Within DFT (r2SCAN), W5Ir4Ta glass (remark: a learned potential made the glass) is found to have a density of 19.5 g/cm³.
Within DFT (r2SCAN), NdGa2Al2 (I4/mmm) is found to have an interband ε2 (3 eV) of 18 and an interband ε2 (5 eV) of 7.8.
Within r2SCAN+rVV10, amorphous GeSbSe (atomic ratio Ge:Sb:Se = 38:19:43) (remark: a learned potential made the glass) is found to have a mean Born charge (Ge) of 1.73 e, a mean Born charge (Sb) of 1.31 e and a mean Born charge (Se) of -2.02 e.
EuVO4 (I41/a) was studied in DFT (r2SCAN), where its elastic constant (C16) equals -22.9 GPa.
Ta2NbS6 (C2/m, no. 12) was studied in r2SCAN+rVV10, where its colour CIELAB (L*) equals 73, its colour CIELAB (a*) equals -7, its colour CIELAB (b*) equals 22 and its colour CIELAB (C*) equals 23.
thio-LISICON Li4GeS4 was studied in r2SCAN+D3, where its calculated band gap equals 2.93 eV. In the lab, it shows a band gap of 4.13 eV (orthorhombic).
Within r2SCAN+rVV10, Sr6TeSe5 (C2/m) is found to have a bulk modulus of 45 GPa.
Within DFT (r2SCAN), ZnHfO3 (R-3c, no. 167) is found to have a volume of 11.8 Å³/atom.
Within DFT (r2SCAN), Ag5InSn2 (I4/mmm, no. 139) is found to have a field gradient Vzz (In) of -0.98 ×10²¹ V/m², a field gradient's asymmetry (In) of 0.00, a quadrupole coupling size (In) of 18.3 MHz, a highest NQR line (In) of 3.05 MHz, a field gradient Vzz (Sn) of -1.54 ×10²¹ V/m² and a field gradient's asymmetry (Sn) of 0.94.
Within r2SCAN, with independent particles, tungsten aluminium boride MAB phase is found to have a film's extinction coefficient k at 193 nm of 2.83, a film's refractive index n at 193 nm of 2.20 and a thickness for an optical density of 3 at 193 nm of 37 nm.
Ba4SnI4 (C2/m, no. 12) was studied in hybrid DFT (HSE06), where its calculated band gap equals 0.58 eV.
Within G0W0 from r2SCAN, before the exciton, LaMoN3 (R3c, no. 161) is found to have a calculated band gap by G0W0, before the exciton of 1.92 eV.
Within DFT (r2SCAN), LaRh2Sn2 (P4/nmm, no. 129) is found to have a phonon energy below which half of the resistivity at 77 K lies of 8.0 meV.
Within r2SCAN+rVV10, K3PaS8 (I-42m) is found to have a distance to the next valence band of 0.31 eV.
thallium selenide iodide (P4/mnc, no. 128) (after r2SCAN+rVV10 structural relaxation) was studied in LC-ωPBE, where its calculated least direct gap equals 5.77 eV. In experiments on Tl6SeI4 (P4/mnc), the band gap is 1.86 eV (tetragonal, direct).
antiperovskite Ca3SbN was studied in hybrid DFT (HSE06), where its calculated band gap equals 1.10 eV.